First-principles data

compound & symmetry & functional & result \\
\hline
YPtZn & Pnma & DFT (r2SCAN) & conventional cell volume 232.6 Å³; number of atoms in the cell 12; volume per atom 19.38 Å³ \\
trigonal SrWON2 & P31, #144 & rev-vdW-DF2 & conventional cell volume (Z = 3) 193.0 Å³; volume per atom 12.87 Å³ \\
tetragonal ordered Mg0.5Cd0.5Te & P4/mmm, #123 & DFT (r2SCAN) & conventional cell volume (4 atoms) 109.5 Å³ \\
NiPdZn10 & Imm2 & PET-OMat-S (machine-learned potential) & conventional cell volume 338.2 Å³; number of atoms in the cell 24; volume per atom 14.09 Å³ \\